Simulation summary

When AlIn$_5$Nb (P4/mmm) is calculated with r2SCAN, the unit-cell volume is 167.3 Å³ and the number of formula units Z is 1. When NbGaO$_4$ (C2/m) is calculated with MACE-MPA-0 (machine-learned potential), the unit cell volume (Z = 4) is 312.3 Å³. We ran r2SCAN on Ti$_2$In$_3$N$_5$ (Cmc2$_1$) and found that its cell volume is 610.0 Å³, its number of atoms in the cell is 40 and its volume per atom is 15.25 Å³. When BeZn3SeTeS2 (Pmm2) is calculated with vdW-DF3-opt2, the volume of the unit cell is 167.2 Å³, the number of formula units Z is 1 and the volume per atom is 20.90 Å³. We ran r2SCAN on RuPdBe2 (Fm-3m) and found that its unit cell volume is 173.9 Å³, its number of atoms in the cell is 16 and its volume per atom is 10.87 Å³. When Ir$_3$Mg (Imm2) is calculated with MACE-MPA-0 (machine-learned potential), the cell volume (Z = 2) is 117.3 Å³. When Al$_2$CuNi (P4/mmm) is calculated with LDA, the unit cell volume (Z = 1) is 47.60 Å³. We ran r2SCAN on MoNbAs$_2$ (P3m1) and found that its cell volume V (Z = 2) is 134.9 Å³. We ran r2SCAN on As2O2Se (I4/mmm) and found that its volume of the conventional unit cell is 142.4 Å³ and its number of atoms in the cell is 10. We ran PBEsol on NiPtFe$_2$N (P4/mmm) and found that its unit-cell volume (5 atoms) is 54.48 Å³. When Ni$_2$Nb (Fd-3m) is calculated with HSE06, the conventional cell volume (24 atoms) is 303.3 Å³. When CuPdN2 (I-42d) is calculated with PBEsol, the volume of the conventional unit cell is 184.9 Å³ and the number of formula units Z is 4.